First-principles data

CsFeF₄ in Pmma by r²SCAN+U shifted to the HSE06 gap -> long-wavelength refractive index 1.56, high-frequency dielectric constant 2.43, refractive index at 589 nm 1.58, birefringence in the long-wavelength limit 0.028, optical anisotropy Δn (589 nm) 0.031, reciprocal dispersive power 44